Compound	Symmetry	Functional	Smallest centre-to-centre separation of a waveguide pair at λ = 1550 nm [nm]
Ga4 Hg1 P4 Se1	R3m	MPB, on r²SCAN with the gap of HSE06	1170